Simulation summary

[hybrid DFT (HSE06)] Ni2FeSbO6 in R3: unit cell volume (hexagonal axes) = 312.0 Å³, number of formula units Z = 3